Computed values

junction between SrTiO3 and KTaO3, strained to SrTiO3 (001) by a dielectric-dependent hybrid with spin–orbit coupling → hole barrier from the first layer into the second 0.529 eV, calculated first layer's gap 3.45 eV, calculated second layer's gap 3.85 eV
junction between PbSn0.25Ti0.75O3 and KTaO3, strained to GdScO3 (001) by a dielectric-dependent hybrid with spin–orbit coupling → hole barrier from the first layer into the second 1.026 eV, calculated first layer's gap 2.593 eV, calculated second layer's gap 3.798 eV
junction between β-Al0.5In0.25Ga1.25O3 and β-AlIn0.25Ga0.75O3, strained to β-Al0.5In0.25Ga1.25O3 (001) by a dielectric-dependent hybrid with spin–orbit coupling (remark: this method failed a lab check: barrier for holes) → hole barrier from the first layer into the second 0.205 eV
junction between La0.5Y0.5Sc0.75In0.25O3 and LaInO3, strained to La0.5Y0.5Sc0.75In0.25O3 (001) by a dielectric-dependent hybrid with spin–orbit coupling → hole barrier from the first layer into the second -0.256 eV, calculated first layer's gap 6.516 eV, calculated second layer's gap 4.926 eV
junction between BiScO3 and SrHf0.5Sn0.5O3, strained to BaSnO3 (001) by a dielectric-dependent hybrid with spin–orbit coupling → hole barrier from the first layer into the second 1.172 eV, calculated first layer's gap 3.422 eV, calculated second layer's gap 6.476 eV
junction between β-Al1.5In0.5O3 and β-Ga2O3, strained to β-Ga2O3 (010) by a dielectric-dependent hybrid with spin–orbit coupling (remark: this method failed a lab check: barrier for holes) → hole barrier from the first layer into the second -0.225 eV
junction between Zn0.875Cd0.0625Mg0.0625S and Al0.0625Ga0.9375P, strained to Al0.0625Ga0.9375P (110) by HSE06 with spin–orbit coupling → hole barrier from the first layer into the second -1.139 eV, calculated first layer's gap 3.266 eV, calculated second layer's gap 2.227 eV
junction between InAs0.375P0.625 and Hg0.1875Cd0.8125Se, strained to GaSb (110) by HSE06 with spin–orbit coupling → hole barrier from the first layer into the second 0.441 eV, calculated first layer's gap 0.579 eV, calculated second layer's gap 1.04 eV
junction between AlN and In0.0625Al0.9375N, strained to AlN (10−10) by HSE06 with spin–orbit coupling (remark: this method failed a lab check: barrier for holes) → hole barrier from the first layer into the second -0.147 eV
junction between LaSc0.5In0.5O3 and LaScO3, strained to SrSn0.75Ti0.25O3 (001) by a dielectric-dependent hybrid with spin–orbit coupling → hole barrier from the first layer into the second 0.085 eV, calculated first layer's gap 6.511 eV, calculated second layer's gap 6.188 eV
In0.1875Ga0.8125As0.625P0.125Sb0.25/MgSe on InP(110) by HSE06 with spin–orbit coupling → hole barrier from the first layer into the second 2.182 eV, calculated first layer's gap 0.566 eV, calculated second layer's gap 3.533 eV
junction between Ge and Zn0.9375Cd0.0625Se, strained to Al0.1875Ga0.8125As (110) by HSE06 with spin–orbit coupling → hole barrier from the first layer into the second 1.509 eV, calculated first layer's gap 0.706 eV, calculated second layer's gap 2.234 eV